When orthorhombic In₂Eu₃O₇ (Cmc2₁) is calculated with r2SCAN, the E_hull is 0.0 meV per atom, the cohesive energy E_c is 5.24 eV per atom, the electronic density of states at the Fermi level N(E_F) is 1.00 per eV per atom, the Sommerfeld parameter γ from the bare DOS at E_F is 28.2 mJ/(mol K²) and the mass density is 7.74 g cm⁻³.

When monoclinic BiKCsO₃ (C2/c) is calculated with r2SCAN, the E_hull is 69 meV per atom, the cohesive energy E_c is 3.42 eV per atom, the electronic density of states at the Fermi level N(E_F) is 0.18 per eV per atom, the Sommerfeld parameter γ from the bare DOS at E_F is 2.58 mJ/(mol K²), the mass density is 5.42 g cm⁻³ and the formation energy with SOC is -1.294 eV per atom.